Computed values

- L21 Au2ZrIn: PBEsol with the coupling to phonons linear specific heat coefficient 4.47 mJ/(mol K²)
- 2H-AlN: PBE direction-averaged hole mass mh (harmonic mean) 0.658 m₀
- Li3Ni2MoO6 (C2/m, No. 12): r2SCAN+U ΔEf -1.86 eV per atom
- ScMoO4 (C2/m, No. 12): r2SCAN+rVV10 average volume per atom 13.3 Å³ per atom